DFT results

Crystal  Space group  System  Method  Remark  Result
tetragonal LiCuGa₂Se₄  #121  -  DFT-r2SCAN  -  hole effective mass (harmonic mean over directions) 0.465 m₀
monoclinic NiSnTe₄  #10  -  r2SCAN+rVV10  -  formation enthalpy -0.15 eV atom⁻¹
Ca8FeGe  P4/nmm  wavelength: 555, thickness: 10  DFT-r2SCAN  -  CIE a* 0.00; b* (yellowness/blueness) 3; chroma 3; solar absorptance of a flat surface 39 %; visible light transmittance of a film 10 nm thick 51 %; width of the spectral range with hyperbolic behavior 0.00 eV
tetragonal TiGeVO₆  #113  -  r2SCAN+U  -  calculated bandgap 1.21 eV
orthorhombic FeNiB₂  #38  -  DFT-r2SCAN  metallic, and in good metals electrons carry most of the heat  bulk/shear modulus ratio 1.69; longitudinal speed of sound 8.12 km s⁻¹; shear-wave speed c_s 4.67 km s⁻¹; average sound velocity 5.19 km s⁻¹; Debye temperature T_D 773 K; minimum lattice thermal conductivity κ_min 2.4 W/(m·K)
Ca2Pd5Zn2Sb  P4/mbm  -  DFT-r2SCAN  -  electronic density of states N(E_F) with SO coupling 0.24 per eV per atom
trigonal Cu₃AuSn₂  #164  -  PET-OMat-S (machine-learned potential)  doubtful: the cell is unstable against strain in DFT  elastic constant C11 93.36 GPa; elastic constant C12 99.03 GPa; elastic constant C13 76.83 GPa; elastic constant C33 127.2 GPa; elastic constant C44 -12.25 GPa
cubic calcium nitride fluoride  #227  -  DFT-r2SCAN  -  Fröhlich coupling constant α_h 8.7; dimensionless Fröhlich coupling strength for conduction electrons 2.3
tetragonal La₂Au₄GaSn₃  #115  -  DFT-r2SCAN  -  Ga NQCC (absolute value) 22.2 MHz; frequency of the uppermost Ga NQR line 11.1 MHz
tetragonal InAlMoO₆  #102  absolute temperature 600 K  DFT-r2SCAN  -  phonon frequency at 50% of cumulative κ_lat (grain size 100 nm) 96 1/cm; phonon frequency at 90% of cumulative κ_lat (grain size 100 nm) 261 1/cm
monoclinic Na₄SnO₃  #9  -  r2SCAN+rVV10  -  bulk modulus B 41 GPa
orthorhombic Ba₂CuZn  #38  -  DFT-r2SCAN  -  ρ × λ (worst axis) 28.8 ×10⁻¹⁶ Ω m²
triclinic C₁₆H₂₂CdN₄O₈  #2  -  r2SCAN+rVV10  -  convex hull distance ΔE_hull 173 meV atom⁻¹; atomization energy per atom 4.69 eV atom⁻¹; density ρ 1.82 g/cm³
AlₓGa₁₋ₓAs (x = 0.25)/AlₓGa₁₋ₓAs (x = 0.8125) heterojunction grown on GaAs(001)  -  -  HSE06+SOC  -  conduction band discontinuity ΔE_c (positive if higher in Al₀.₈₁₂₅Ga₀.₁₈₇₅As) 0.014 eV; valence band discontinuity ΔE_v (positive if higher in Al₀.₂₅Ga₀.₇₅As) 0.330 eV; calculated bandgap of Al₀.₂₅Ga₀.₇₅As 1.623 eV; calculated bandgap of Al₀.₈₁₂₅Ga₀.₁₈₇₅As 1.967 eV
tetragonal Rb₂NaFeOF₅  #107  -  r2SCAN+U  -  principal component of the electric field gradient at the rubidium site -0.83 ×10²¹ V/m²; asymmetry parameter of the electric field gradient at Rb 0.16; Rb NQCC (absolute value) 2.68 MHz; frequency of the uppermost Rb NQR line 1.34 MHz; principal component of the electric field gradient at the sodium site 0.43 ×10²¹ V/m²; asymmetry parameter of the electric field gradient at Na 0.00
orthorhombic Bi(SeO₃)Cl  #62  -  DFT-r2SCAN  -  m_e* (DOS) 2.1 m₀; CB effective density of states at 300 K 7.4e+19 cm^-3; CB1–CB2 separation 0.00 eV; valence-band hole effective mass 5.0 m₀; m_h* (DOS) 10 m₀; N_v at 300 K 8.1e+20 cm^-3